Computed values

Q: What does vdW-DF2 give for tetragonal CsAuI3 perovskite?
A: The volume of the conventional unit cell is 935.8 Å³ and the number of atoms in the cell is 20.

Q: What does DFT-r2SCAN give for Na2InReO6 (P21/c, no. 14)?
A: The cell volume (Z = 2) is 235.4 Å³.

Q: What does DFT-PBEsol give for cadmium tin arsenide (CdSnAs2) (P-4m2, no. 115)?
A: The volume of the unit cell is 111.4 Å³, the number of formula units Z is 1 and the volume per atom is 27.84 Å³.

Q: What does r²SCAN+rVV10 give for Mn2WO6 (P42/mnm, no. 136)?
A: The volume of the unit cell is 189.5 Å³, the number of formula units Z is 2 and the volume per atom is 10.53 Å³.

Q: What does DFT-r2SCAN give for SnCl2F2 (Cmce)?
A: The unit cell volume is 476.4 Å³ and the number of formula units Z is 4.

Task: estimate the DFT-PBEsol result for Sc2AgZn (P4/mmm, no. 123).
Answer: cell volume 74.51 Å³ and number of formula units Z 1

Task: estimate the DFT-r2SCAN result for CuAgZnSiSTe3 (P1, no. 1).
Answer: conventional cell volume 205.8 Å³, number of atoms in the cell 8 and volume per atom 25.72 Å³

Task: estimate the PET-OMat-S (machine-learned potential) result for Pb2GeSn (R-3m, no. 166).
Answer: unit cell volume (hexagonal axes) 882.9 Å³ and number of formula units Z 6

Q: What does r²SCAN+rVV10 give for hcp Y (P63/mmc)?
A: The conventional cell volume (2 atoms) is 66.29 Å³.

Task: estimate the DFT-HSE06 result for CsLi2Bi (Pmmn, no. 59).
Answer: conventional cell volume (8 atoms) 268.4 Å³ and volume per atom 33.55 Å³

Q: What does DFT-HSE06 give for Sr2Si3O8 (P21/c, no. 14)?
A: The volume of the unit cell (52 atoms) is 746.7 Å³.

Task: estimate the DFT-PBEsol result for Ga5N4P (Imm2, no. 44).
Answer: unit-cell volume (20 atoms) 256.3 Å³

Task: estimate the r²SCAN+U result for Ni2O(SO4) (I41/amd).
Answer: unit cell volume (32 atoms) 349.1 Å³

Q: What does DFT-r2SCAN give for Sn4TeS3 (Pm-3m)?
A: The volume of the unit cell is 213.0 Å³, the number of formula units Z is 1 and the volume per atom is 26.63 Å³.

Q: What does r²SCAN+rVV10 give for Se18Br2 (C2, no. 5)?
A: The unit-cell volume is 1102 Å³ and the number of formula units Z is 2.

Q: What does DFT-r2SCAN give for CuIn4 (P4/nbm) (remark: doubtful)?
A: The unit-cell volume is 239.2 Å³ and the number of atoms in the cell is 10.

Task: estimate the r²SCAN+U result for SrCoP2O7 (P21/c, no. 14).
Answer: volume of the conventional unit cell (44 atoms) 559.2 Å³ and volume per atom 12.71 Å³

Task: estimate the DFT-r2SCAN result for Y2O3 (P42/nnm).
Answer: unit cell volume 150.5 Å³ and number of formula units Z 2

Task: estimate the DFT-r2SCAN result for Na2ZnNiO4 (C2/c, no. 15).
Answer: cell volume V (32 atoms) 319.4 Å³

Q: What does MS-B86bl give for Pd2NiSn (P4/mmm, no. 123)?
A: The volume of the unit cell (4 atoms) is 59.27 Å³.

Task: estimate the r²SCAN+rVV10 result for Sr3Mn2N4 (C2).
Answer: volume of the conventional unit cell (36 atoms) 547.6 Å³ and volume per atom 15.21 Å³

Q: What does SevenNet-l3i5 (machine-learned potential) give for Ti2Co3Mg2 (R3m)?
A: The unit-cell volume (hexagonal axes, 21 atoms) is 301.3 Å³ and the volume per atom is 14.35 Å³.

Task: estimate the PET-MAD-S 1.6+D3(BJ) (machine-learned potential) result for β-beryllium oxide.
Answer: cell volume (8 atoms) 56.11 Å³ and volume per atom 7.014 Å³

Task: estimate the r²SCAN+rVV10 result for Y2Bi (P4/nmm, no. 129).
Answer: volume of the unit cell (6 atoms) 176.2 Å³